DFT results

Tl2PbGeS4 (space group P21/c) by r²SCAN+rVV10 => mean atoms-in-molecules (AIM) basin volume for Tl 29.9 Å3, mean atoms-in-molecules (AIM) basin volume for Pb 25.1 Å3, mean atoms-in-molecules (AIM) basin volume for Ge 12.2 Å3, mean atoms-in-molecules (AIM) basin volume for S 28.4 Å3
N40O20Si40 glass, F_O, ⟨…⟩ over sites by HSE06 (remark: this method failed its lab check in oxides; a learned potential made the glass; the carrier often lies away from the defect) => (−/0) thermodynamic transition level above the valence band edge 2.64 eV, (−/0) thermodynamic transition level below the conduction band edge 2.04 eV, (−/+) thermodynamic transition level above the valence band edge 2.84 eV, (−/+) thermodynamic transition level below the conduction band edge 1.84 eV
CuBr (space group #194) by r2SCAN => closest Cu–Br contact distance 2.37 Å
ordered Hf0.75Zr0.25Co (space group #166) by r2SCAN => ε_2^inter(0.5 eV) 20, ε_2^inter(0.75 eV) 22, ε_2^inter(1 eV) 20, ε_2^inter(1.25 eV) 14, ε_2^inter(1.5 eV) 11, ε_2^inter(2 eV) 15
Ti2NbIr (space group #131) by r2SCAN => DOS at the Fermi level 0.72 per eV per atom
ordered Hf0.25Zr0.75Se0.25Te1.75 (space group #6), v_Te^{×} (site 2 of 7), 24 atoms per supercell, pure elements as reference by MACE-MPA-0 (machine-learned potential) (remark: doubtful: it includes the strain energy of another functional's geometry) => ΔE_f 2.34 eV
RbKCdPb (space group #40) by r2SCAN => electric field gradient V_zz at Rb -2.29 ×10²¹ V/m², asymmetry parameter of the electric field gradient at Rb 0.58, Rb NQCC (absolute value) 7.39 MHz, Rb NQR frequency ν_NQR (highest line) 3.89 MHz, electric field gradient V_zz at K -0.93 ×10²¹ V/m², asymmetry parameter of the electric field gradient at K 0.51
half-Heusler ErNiSb (space group F-43m) by r2SCAN => bulk modulus B 103 GPa
Mg14ZnAlO16 (space group Pmmm) by r2SCAN => 3d-projected electron count per Zn site in the occupied bands 10, band center ε_3d − E_F of occupied Zn states -9.21 eV, 3p-projected electron count per Al site in the occupied bands 0.7, band center ε_3p − E_F of occupied Al states -9.35 eV, 2p-projected electron count per O site in the occupied bands 5.5, band center ε_2p − E_F of occupied O states -7.53 eV
ZrSnSe3 (space group #12), Sn-119 Moessbauer spectrometry by r²SCAN+rVV10 => δ(Sn) relative to CaSnO3 or SnO2 3.37 mm/s, quadrupolar splitting for Sn 1.12 mm/s, electric field gradient V_zz at Sn -13.2 ×10²¹ V/m², asymmetry parameter of the electric field gradient at Sn 0.36
Hf16.67O66.67Si16.67 glass, Ni_i, ⟨…⟩ over sites by HSE06 (remark: this method failed its lab check; a learned potential made the glass) => effective U for charge state +1 1.64 eV
MgHfPtPd (space group #216) by r2SCAN => atomic volume 16.9 Å³/atom
BaPtCdSn2 (space group #44) by HSE06 => near-Fermi-level density of states (DOS, window half-width ≈ 0.2 eV) 0.380 states/eV per atom
PbTe1−xSx (x = 0.514) (space group #225), statistically disordered mixed crystal by r²SCAN+rVV10 => atomic volume 30.2 Å³/atom
L12 TiCo3 by MS-PBEl (remark: doubtful) => near-Fermi-level density of states (DOS, window half-width ≈ 0.2 eV) 0.573 states/eV per atom, mean Fermi velocity ⟨v_F⟩ 3.058 10⁵ m/s, DOS spin polarization near E_F -90.96 %, max. atomic spin moment m_s 1.237 Bohr magnetons
Si0.42Al0.23Zr0.23Sr0.12O0.81N0.64 glass by r²SCAN+rVV10 (remark: a learned potential made the glass; this method failed its lab check; its conductivities tend to be low) => Allen-Feldman thermal conductivity at room temperature 0.853 W m-1 K-1, heat diffusivity at room temperature 0.406 mm²/s
Sc2Te3 (space group #71), temperature: 300 K by r²SCAN+rVV10 => ω at 50% κ_ph accumulation (100 nm grains) 66 cm-1, ω at 90% κ_ph accumulation (100 nm grains) 132 cm-1
Hf2Ni9Sn (space group #123) by r2SCAN => DOS at the Fermi level 0.15 per eV per atom
Cd2Zn3Se5 (space group I-4m2) by r2SCAN => lattice parameter a 4.115 Å, c lattice constant 29.57 Å
Li16Nb2ON8 (space group #148) by r2SCAN => strongest infrared line wavenumber 691 cm-1, integrated molar absorption coefficient of the strongest IR band 4431 km/mol, total integrated IR intensity 17916 km/mol, ω_LO,max 815 cm-1
ordered Sc0.25Ga0.25Al0.5N (space group #6), Pm ordering, 62% unlike pairs by r2SCAN => atomic volume 11.6 Å³/atom
YCr(BO3)2 (space group #148) by HSE06 => computed E_g (direct) 5.01 eV
YOS (space group Cmce) by r2SCAN => Fröhlich coupling constant α for electrons 2.08, e⁻ polaron binding energy 103 meV, e⁻ polaron eff. mass 1.2 m0, valence-band Fröhlich constant 1.72, polaron binding energy E_p (holes) 85 meV, polaron-renormalised hole mass 0.92 m0
TaSc2Ru3 (space group #123) by PBEsol => frequency of the lowest Γ-point optical mode (negative values denote imaginary frequencies) 84.90 cm-1